Q: What does r²SCAN+rVV10 give for Gd2 Sb4 Zn1 (P-4m2, tetragonal)?
A: The average volume of gadolinium atoms by Bader partitioning is 18.8 Å3, the average volume of zinc atoms by Bader partitioning is 16.8 Å3 and the average volume of antimony atoms by Bader partitioning is 32.3 Å3.

Task: estimate the r²SCAN+rVV10 result for Br1 C7 F4 N1 (Pna21, orthorhombic).
Answer: average volume of carbon atoms by Bader partitioning 8.7 Å3, average volume of nitrogen atoms by Bader partitioning 21.2 Å3, average volume of bromine atoms by Bader partitioning 32.4 Å3 and average volume of fluorine atoms by Bader partitioning 15.2 Å3